formula, space group, functional, result
Sr3Fe2O8, C2/m, DFT-r2SCAN, volume of the conventional unit cell (26 atoms) 355.4 Å³
SrZn3Ag2, P6/mmm, SevenNet-0 (machine-learned potential), unit cell volume (6 atoms) 123.1 Å³
TiAuAl2, No. 123, DFT-r2SCAN, conventional cell volume 62.84 Å³; number of formula units Z 1; volume per atom 15.71 Å³
RuCo, No. 10, PET-OMat-S (machine-learned potential), cell volume V (Z = 3) 73.49 Å³; volume per atom 12.25 Å³